With r²SCAN, we obtain for W<sub>2</sub>Ni<sub>3</sub>Si (Amm2) a saturation magnetisation μ_0M_s of 0.079 T and a degree of spin polarisation at the Fermi energy of 19 %.